r2SCAN+rVV10 run on SnZr3Se2Te6 in P2/m, #10 finished: E_f = -0.93 eV atom⁻¹
r2SCAN+rVV10 run on CaInP in P3m1 finished: E_f = -0.81 eV atom⁻¹
DFT-PBEsol run on In3AlN3Sb in P3m1 finished: E_f = -0.23 eV atom⁻¹
r2SCAN+rVV10 run on MoNbCo2S6 in C2/m, #12 finished: E_f = -0.89 eV atom⁻¹
r2SCAN+rVV10 run on Mg2SrCs3Cl9 in P-3m1, #164 finished: E_f = -2.46 eV atom⁻¹
DFT (r2SCAN) run on Ba3Lu2O6 in I4/mmm finished: E_f = -3.27 eV atom⁻¹
r2SCAN+U run on Li2NiTiO4 in P2/m finished: E_f = -2.43 eV atom⁻¹
hybrid DFT (HSE06) run on NiIrNb6 in Pm-3, #200 finished: E_f = -0.30 eV atom⁻¹
DFT (r2SCAN) run on Hg3Se2F2 in I2_13, #199 finished: E_f = -0.90 eV atom⁻¹
DFT (r2SCAN) run on ordered Ga0.75Al0.25N in Cm, #8 finished: E_f = -0.88 eV atom⁻¹
r2SCAN-L run on GaAl2B2Sb5 in R3m finished: E_f = 0.14 eV atom⁻¹
DFT (r2SCAN) run on AuPdSc2 in P4/mmm, #123 finished: E_f = -0.90 eV atom⁻¹